DFT results

LaSe2 [Immm]; r2SCAN; unit cell volume 357.0 Å³; number of atoms in the cell 12
C16H4Cl4N4 [No. 2]; CHGNet 0.3.0+D3(BJ) (machine-learned potential); unit cell volume 335.6 Å³; number of formula units Z 1